Calculated properties

Q: What does r²SCAN give for Ga6PdGe2 (P-62m)?
A: The Pd 4d PDOS at EF (states/eV/Pd atom) is 0.18, the Ga 4s PDOS at EF (states/eV/Ga atom) is 0.16, the Ga 4p PDOS at EF (states/eV/Ga atom) is 0.21, the Ge 4s PDOS at EF (states/eV/Ge atom) is 0.071 and the Ge 4p PDOS at EF (states/eV/Ge atom) is 0.35.